{"compound": "monoclinic Tc₂Sr₂Si₂C", "space_group": "C2/m, No. 12", "method": "DFT-r2SCAN", "field gradient Vzz (Sr) [×10²¹ V/m²]": -1.52, "field gradient's asymmetry (Sr)": 0.58, "quadrupole coupling size (Sr) [MHz]": 11.2, "highest NQR line (Sr) [MHz]": 1.82, "field gradient Vzz (Tc) [×10²¹ V/m²]": 5.18, "field gradient's asymmetry (Tc)": 0.92}
{"compound": "cubic UNaCs₂Br₆", "space_group": "Fm3̄m, No. 225", "method": "r2SCAN+U", "field gradient Vzz (Cs) [×10²¹ V/m²]": 0.00, "field gradient Vzz (Na) [×10²¹ V/m²]": 0.00, "field gradient Vzz (U) [×10²¹ V/m²]": 0.00, "field gradient Vzz (Br) [×10²¹ V/m²]": 6.24, "field gradient's asymmetry (Br)": 0.00, "quadrupole coupling size (Br) [MHz]": 46.6}
{"compound": "tetragonal La₅Ge₂Si", "space_group": "I4/mcm, No. 140", "method": "DFT-r2SCAN", "field gradient Vzz (Ge) [×10²¹ V/m²]": 9.86, "field gradient's asymmetry (Ge)": 0.44, "quadrupole coupling size (Ge) [MHz]": 46.7, "highest NQR line (Ge) [MHz]": 7.66, "field gradient's asymmetry (Si)": 0.00}
{"compound": "NbPd6Ag", "space_group": "P4/mmm", "method": "DFT-r2SCAN", "field gradient Vzz (Nb) [×10²¹ V/m²]": -1.36, "field gradient's asymmetry (Nb)": 0.00, "quadrupole coupling size (Nb) [MHz]": 10.5, "highest NQR line (Nb) [MHz]": 1.75, "field gradient Vzz (Ag) [×10²¹ V/m²]": 1.83, "field gradient's asymmetry (Ag)": 0.00}
{"compound": "tetragonal ZnAuPtNb", "space_group": "P4mm, No. 99", "method": "DFT-r2SCAN", "field gradient Vzz (Nb) [×10²¹ V/m²]": 0.83, "field gradient's asymmetry (Nb)": 0.00, "quadrupole coupling size (Nb) [MHz]": 6.43, "highest NQR line (Nb) [MHz]": 1.07, "field gradient Vzz (Zn) [×10²¹ V/m²]": -0.02}
{"compound": "monoclinic BeK₂Cl₄", "space_group": "P2₁/m, No. 11", "method": "r2SCAN+rVV10", "field gradient Vzz (Be) [×10²¹ V/m²]": 0.072, "field gradient's asymmetry (Be)": 0.38, "quadrupole coupling size (Be) [MHz]": 0.092, "highest NQR line (Be) [MHz]": 0.047}
{"compound": "tetragonal Ru₂Ta₂Y", "space_group": "I4/mmm, No. 139", "method": "DFT-r2SCAN", "field gradient Vzz (Y) [×10²¹ V/m²]": 2.41, "field gradient's asymmetry (Y)": 0.00, "field gradient Vzz (Ta) [×10²¹ V/m²]": 22.8, "field gradient's asymmetry (Ta)": 0.00, "quadrupole coupling size (Ta) [MHz]": 1749, "highest NQR line (Ta) [MHz]": 375}
{"compound": "BaNi9As5", "space_group": "P63/mmc", "method": "DFT-r2SCAN", "field gradient Vzz (Ba) [×10²¹ V/m²]": -0.97, "field gradient's asymmetry (Ba)": 0.00, "quadrupole coupling size (Ba) [MHz]": 5.56, "highest NQR line (Ba) [MHz]": 2.78}
{"compound": "Sr6TeSe5", "space_group": "C2/m", "method": "r2SCAN+rVV10", "field gradient Vzz (Te) [×10²¹ V/m²]": -0.27, "field gradient's asymmetry (Te)": 0.03}
{"compound": "orthorhombic PbNaClF₂", "space_group": "Cmcm, No. 63", "method": "DFT-r2SCAN", "field gradient Vzz (Na) [×10²¹ V/m²]": 1.21, "field gradient's asymmetry (Na)": 0.17, "quadrupole coupling size (Na) [MHz]": 3.05, "highest NQR line (Na) [MHz]": 1.53, "field gradient Vzz (Pb) [×10²¹ V/m²]": -7.87, "field gradient's asymmetry (Pb)": 0.10}
{"compound": "hexagonal CuNi₅", "space_group": "P6̄m2, No. 187", "method": "DFT-r2SCAN", "field gradient Vzz (Cu) [×10²¹ V/m²]": -0.28, "field gradient's asymmetry (Cu)": 0.00, "quadrupole coupling size (Cu) [MHz]": 1.47, "highest NQR line (Cu) [MHz]": 0.735}
{"compound": "LuPt2Si", "space_group": "Pnma", "method": "DFT-r2SCAN", "field gradient Vzz (Lu) [×10²¹ V/m²]": -10.6, "field gradient's asymmetry (Lu)": 0.41, "quadrupole coupling size (Lu) [MHz]": 893, "highest NQR line (Lu) [MHz]": 188, "field gradient Vzz (Si) [×10²¹ V/m²]": 1.63}
{"compound": "orthorhombic Ni₃Y₂", "space_group": "Immm, No. 71", "method": "DFT-r2SCAN", "field gradient Vzz (Y) [×10²¹ V/m²]": -4.79, "field gradient's asymmetry (Y)": 0.95}
{"compound": "hexagonal AlSc₄C₂S", "space_group": "P6̄m2, No. 187", "method": "DFT-r2SCAN", "field gradient Vzz (Al) [×10²¹ V/m²]": -6.17, "field gradient's asymmetry (Al)": 0.00, "quadrupole coupling size (Al) [MHz]": 21.9, "highest NQR line (Al) [MHz]": 6.56, "field gradient Vzz (C) [×10²¹ V/m²]": 0.45, "field gradient's asymmetry (C)": 0.00}
{"compound": "tetragonal PtCr₃V₄", "space_group": "P4/mmm, No. 123", "method": "DFT-r2SCAN", "field gradient Vzz (V) [×10²¹ V/m²]": -0.59, "field gradient's asymmetry (V)": 0.39, "quadrupole coupling size (V) [MHz]": 0.743, "highest NQR line (V) [MHz]": 0.157}
{"compound": "tetragonal AlNi₉Si₂", "space_group": "P4/mmm, No. 123", "method": "DFT-r2SCAN", "field gradient Vzz (Al) [×10²¹ V/m²]": 0.11, "field gradient's asymmetry (Al)": 0.00, "quadrupole coupling size (Al) [MHz]": 0.407, "highest NQR line (Al) [MHz]": 0.122, "field gradient Vzz (Si) [×10²¹ V/m²]": -0.06, "field gradient's asymmetry (Si)": 0.00}